Simulation summary

Calculations on FrBe2(BO3)F2 (R32, rhombohedral) with DFT-r2SCAN yield a principal EFG component V_zz at the Fr site of -0.91 ×10²¹ V/m², a francium electric field gradient (EFG) asymmetry parameter of 0.00, a principal EFG component V_zz at the Be site of -0.117 ×10²¹ V/m², a beryllium electric field gradient (EFG) asymmetry parameter of 0.00, an absolute value of the nuclear quadrupole coupling constant of beryllium of 0.150 MHz and a highest ν_NQR(Be) of 0.075 MHz.
Calculations on the calcium ruthenium niobium oxide Ca2RuNbO6 (P21/m, monoclinic) with DFT-r2SCAN yield a principal EFG component V_zz at the Ru site of 3.69 ×10²¹ V/m², a ruthenium electric field gradient (EFG) asymmetry parameter of 0.24, an absolute value of the nuclear quadrupole coupling constant of ruthenium of 41.0 MHz, a highest ν_NQR(Ru) of 12.2 MHz, a principal EFG component V_zz at the Nb site of 5.08 ×10²¹ V/m² and a niobium electric field gradient (EFG) asymmetry parameter of 0.19.
With DFT-r2SCAN, we obtain for LaPt4Cu (P-6m2) a principal EFG component V_zz at the La site of 9.54 ×10²¹ V/m², a lanthanum electric field gradient (EFG) asymmetry parameter of 0.00, an absolute value of the nuclear quadrupole coupling constant of lanthanum of 47.5 MHz, a highest ν_NQR(La) of 10.2 MHz, a principal EFG component V_zz at the Cu site of -5.68 ×10²¹ V/m² and a copper electric field gradient (EFG) asymmetry parameter of 0.00.
Calculations on the strontium magnesium osmium oxide Sr3MgOs2O9 (P-3m1, trigonal) with DFT-r2SCAN yield a principal EFG component V_zz at the Mg site of -0.036 ×10²¹ V/m², a magnesium electric field gradient (EFG) asymmetry parameter of 0.00, an absolute value of the nuclear quadrupole coupling constant of magnesium of 0.172 MHz and a highest ν_NQR(Mg) of 0.052 MHz.